Computed values

## BaSrZrO4 (C2/m)
r²SCAN results
density: 5.55 g/cm³
energy above competing phases: 37 meV/atom
cohesive energy: 6.37 eV/atom

## SnMo2Se5 (P63mc)
r2SCAN+rVV10 results
density: 6.22 g/cm³
energy above competing phases: 130 meV/atom
cohesive energy: 4.18 eV/atom

## amorphous In95Sn5 oxide
r2SCAN+rVV10 results
remark: a learned potential made the glass
density: 6.890 g/cm³
Young's modulus: 114.651 GPa
mean coordination of the cations: 5.667
mean bond length: 2.157 Å
formation energy: -1.775 eV/atom

## amorphous Al47Hf37Si16 oxide
r2SCAN+rVV10 results
remark: a learned potential made the glass
density: 5.746 g/cm³
Young's modulus: 141.921 GPa
mean coordination of the cations: 5.204
mean bond length: 1.927 Å
formation energy: -3.364 eV/atom

## Bi2CuFeO6 (P21/c)
r2SCAN+U results
density: 8.97 g/cm³
energy above competing phases: 51 meV/atom

## Sc2ZrO (Cmmm)
r²SCAN results
density: 4.65 g/cm³
energy above competing phases: 40 meV/atom
cohesive energy: 5.72 eV/atom
states at Fermi level: 0.89 per eV per atom

## ThHTe (P4/nmm)
r²SCAN results
density: 9.38 g/cm³
energy above competing phases: 81 meV/atom
cohesive energy: 4.51 eV/atom
states at Fermi level: 0.54 per eV per atom

## CoSn(PO4)2 (P21/m)
r2SCAN+U results
density: 4.28 g/cm³
energy above competing phases: 34 meV/atom

## TiSe2 (R-3m)
r2SCAN+D4 results
density: 4.65 g/cm³
energy above competing phases: 24 meV/atom
states at Fermi level: 0.18 per eV per atom
experiment: TiSe2 (hexagonal, P-3m1): density = 5.26 g/cm³

## LiTi4O8 (F-43m)
r²SCAN results
density: 3.69 g/cm³
energy above competing phases: 64 meV/atom
cohesive energy: 6.45 eV/atom
states at Fermi level: 0.28 per eV per atom

## ZrGa3 (Pm-3m)
revTPSS results
density: 7.44 g/cm³
states at Fermi level: 0.38 per eV per atom

## Si–Ca–Y–O–N glass (26.3 at.% Si, 8.4 at.% Ca, 5.2 at.% Y, 42.7 at.% O and 17.4 at.% N)
r2SCAN+rVV10 results
remark: a learned potential made the glass
density: 3.13 g/cm³

## V2AgGa (P4/mmm)
r²SCAN results
density: 8.056 g/cm³
mean distance to the nearest neighbour: 2.615 Å
lattice constant a: 3.699 Å
lattice constant c: 4.211 Å
mean distance from the Ag site to its 12 nearest neighbours: 2.740 Å

## RbAgSnBi2 (P-3m1)
r2SCAN+rVV10 results
density: 7.01 g/cm³
energy above competing phases: 32 meV/atom
cohesive energy: 2.71 eV/atom
states at Fermi level: 0.13 per eV per atom

## Cu2AuTaTe4 (P-42m)
r2SCAN+rVV10 results
density: 7.81 g/cm³
energy above competing phases: -5 meV/atom
cohesive energy: 4.07 eV/atom

## YTe3Se (P4/nmm)
vdW-DF3-opt2 results
density: 6.30 g/cm³
energy above competing phases: 49 meV/atom
states at Fermi level: 0.33 per eV per atom

## Mn2Co8Pt10B (R-3m)
r²SCAN results
density: 14.77 g/cm³
energy above competing phases: 130 meV/atom
cohesive energy: 5.28 eV/atom
states at Fermi level: 0.51 per eV per atom

## In2Sn25S51 (P3)
HSE06+D3 results
density: 4.74 g/cm³

## Ba2InI (Cmcm)
r2SCAN+rVV10 results
density: 5.52 g/cm³
energy above competing phases: 62 meV/atom
cohesive energy: 3.18 eV/atom
states at Fermi level: 0.18 per eV per atom

## BaSrLaNbO6 (Cm)
HSE results
density: 5.908 g/cm³
mean distance to the nearest neighbour: 2.149 Å
lattice constant a: 10.33 Å
lattice constant b: 6.025 Å
lattice constant c: 6.070 Å
β of the conventional cell: 124.7 °

## GeAsSbS glass (atomic ratio Ge:As:Sb:S = 21:14:27:38)
r2SCAN+rVV10 results
remark: a learned potential made the glass
density: 4.38 g/cm³

## Sn15.1Zn14.3In10.4O60.2 glass
r2SCAN+rVV10 results
remark: a learned potential made the glass
density: 6.49 g/cm³

## amorphous Sb10As9Si5S76
a learned potential results
remark: the network and its density may be an artifact of the potential
density: 2.673 g/cm³
number density: 36.022 atoms/nm³

## Li2CdSiSeTe3 (Cm)
r²SCAN results
density: 4.445 g/cm³
mean distance to the nearest neighbour: 2.493 Å
lattice constant a: 8.551 Å
lattice constant b: 8.721 Å
lattice constant c: 7.444 Å
β of the conventional cell: 124.0 °